* Li$_{2}$Lu$_{5}$H$_{2}$Te$_{6}$ (space group #164): r2SCAN volume of the conventional unit cell (Z = 1) 341.7 Å³, volume per atom 22.78 Å³
* Pr$_{2}$MnN$_{2}$Cl$_{2}$ (space group #139): PBEsol volume of the conventional unit cell 227.9 Å³, number of formula units Z 2
* Sr$_{2}$SnO$_{2}$S$_{2}$ (space group #12): PBEsol cell volume (14 atoms) 273.3 Å³, volume per atom 19.52 Å³
* Cd2AgInS4 (space group Cm): PET-MAD-S 1.6 (machine-learned potential) volume of the conventional unit cell (Z = 2) 400.3 Å³